Computed values

We ran r2SCAN with spin–orbit coupling on ScWN3 (R3c) and found that its a-axis electrical conductivity per relaxation time σ/τ of the undoped material at 900 K is 0.00094 ×10¹⁸ per Ω m s and its relaxation-time-normalized electrical conductivity of the undoped crystal parallel to the c axis at 900 K is 0.00059 ×10¹⁸ per Ω m s.